DFT results

KLi2Ag3O6 (C2/m); r2SCAN; average nearest-neighbor distance at the 10-coordinate Li site: 2.682 Å